Calculated properties

Calculations on the (001) surface of rock-salt InAs (Fm-3m) (11.3 Å film) with vdW-DF-cx yield a work function of 4.56 eV. When InAs (zincblende, F-43m) is measured, the work function is 4.55 eV.

With r2SCAN+rVV10, we obtain for the (001) surface of Ba2SbTeSe5 (Cmc21) (ending in Se over Sb) a work function of 4.54 eV.

Calculations on the (011) facet of Ce3Bi2S (cerium bismuth sulfide) (Immm, no. 71) with r2SCAN yield a work function of 3.05 eV.

With r2SCAN, we obtain for the (101) surface of Ti2Co2AlSi (P21/m) a work function of 3.84 eV.

Calculations on a SnCdAsP(01-12) slab (R3m, no. 160) (top layer AsP, then Sn) with r2SCAN+rVV10 yield a work function of 5.85 eV.

Calculations on the (11-20) facet of Fe3Co2Ni intermetallic (P3m1, no. 156) (7.3 Å film) with PBEsol (remark: not the ground state) yield a work function of 4.23 eV.

With r2SCAN+SOC, we obtain for a Sc3GeTe2(001) slab (Fddd, no. 70) (6.0 Å film) a work function of 3.70 eV.

With r2SCAN, we obtain for the (0001) facet of BaIr2In9 intermetallic (P6/mmm, no. 191) (top layer BaIr2In3, then 6 In) a work function of 3.74 eV.